Simulation summary

Mo₀.₂₅W₀.₇₅Se₂/MoS₂ bilayer was studied in r2SCAN+rVV10 with HSE06 band edges, where its electron barrier from the lower sheet into the upper equals 0.543 eV.
ZrSeS/PtTe₂ bilayer was studied in r2SCAN+rVV10 with HSE06 band edges (remark: unreliable, as it has next to no gap), where its electron barrier from the lower sheet into the upper equals -0.662 eV.